Simulation summary

When Pb3 Sr2 (space group P4/mbm) is calculated with r²SCAN, the formation energy is -0.60 eV atom⁻¹.
When Ba1 In1 O4 Y1 (space group P2_1/c) is calculated with r²SCAN, the compression modulus is 126 GPa.
We ran r²SCAN on Ir1 Nb2 Ru2 (space group I4/mmm) and found that its net spin moment is 0.00 μ_B/atom.
We ran r2SCAN + spin-orbit coupling on Al1 Fe3 Rh12 (space group P4/mmm) and found that its spin magnetisation is 0.23 T.
When Li1 P1 Sn1 (space group P6_3mc) is calculated with PET-OMat-S (machine-learned potential), the lowest optical phonon frequency at Γ (imaginary shown as negative) is 72.25 cm-1.
We ran r²SCAN on Au1 La3 O6 (space group P2/m) and found that its ratio of bulk modulus to shear modulus is 2.73, its longitudinal acoustic velocity is 4.90 km s⁻¹, its transverse speed of sound is 2.43 km s⁻¹, its average sound velocity is 2.73 km s⁻¹, its Debye characteristic temperature is 325 K and its κph,min is 0.87 W/m-K.
When C4H3KO4 (space group Pbcm) is calculated with r2SCAN+rVV10, the principal EFG component Vzz at the K site is 1.46 ×10²¹ V/m², the K quadrupolar asymmetry parameter ηQ is 0.00, the K NQCC (absolute value) is 2.13 MHz and the K NQR frequency ν_NQR (highest line) is 1.06 MHz.
We ran GGA-PBEsol on Si substituting for Al (next to 4 As) in Ga2Al4N3As3 (space group P3m1) (1 in 12) and found that its electronic DOS in a window of about ±0.4 eV centered on the Fermi energy is 0.150 states/eV per atom.
When CaZrSiGeO7 (space group P1) (-0.8% biaxial strain in the (001) plane) is calculated with PET-OMat-S (machine-learned potential), the strain-induced change in total energy is 1.106 meV/atom and the mean in-plane stress σ∥ (positive = tensile) is -1.665 GPa.
We ran r²SCAN on B3 Be1 Li1 O8 Sr2 (space group P2_1/c) (at a temperature of 300 K) and found that its cubic anharmonic force as a percentage of the harmonic force at classical thermal displacements is 14.
We ran r²SCAN on B2 Co5 Hf2 Zn1 (space group P4/mbm) and found that its principal EFG component Vzz at the Hf site is -12.5 ×10²¹ V/m², its Hf quadrupolar asymmetry parameter ηQ is 0.15, its Hf NQCC (absolute value) is 1015 MHz, its Hf NQR frequency ν_NQR (highest line) is 217 MHz, its principal EFG component Vzz at the Zn site is 1.77 ×10²¹ V/m² and its Zn quadrupolar asymmetry parameter ηQ is 0.00.
We ran DFT-LDA on Cd1 Pb3 S2 Se2 (space group R3m) and found that its electron effective mass is 0.14 m_e.
We ran r²SCAN on Au4 Ge2 Sc3 Si2 (space group Immm) and found that its volume-specific absorption cross-section σ_abs/V of a small sphere in H₂O (400–700 nm) is 11 μm²/μm³ and its volume-specific absorption cross-section σ_abs/V of a small sphere in H₂O (700–1350 nm) is 4.4 μm²/μm³.
We ran r2SCAN+rVV10 on Ca1 Cl6 Pb2 (space group P4_2/mnm) and found that its electron effective mass is 2.20 m_e.
We ran r²SCAN on Ge1 O8 Ti3 (space group P-4m2) and found that its mean atomic volume is 11.2 A^3/atom.
When C3 Cd1 N6 Sr2 (space group C2/m) is calculated with r²SCAN, the mean atomic volume is 15.8 A^3/atom.